| compound | symmetry | theory | volume of the conventional unit cell (Z = 1) [Å³] |
|---|---|---|---|
| CaAl2Si2O8 | P-3 | SevenNet-l3i5 (machine-learned potential) | 172.1 |